Simulation summary

1. Hf<sub>2</sub>MnRh, (110) slab, ~9 Å thick, outermost Mn replaced by Ir: PBEsol+DMFT Sommerfeld coefficient 4.652 mJ/(mol K²)
2. LaMnNP [#129], biaxial ε<sub>∥</sub> = +3%, (001) plane: PBEsol+DMFT Sommerfeld coefficient 9.836 mJ/(mol K²)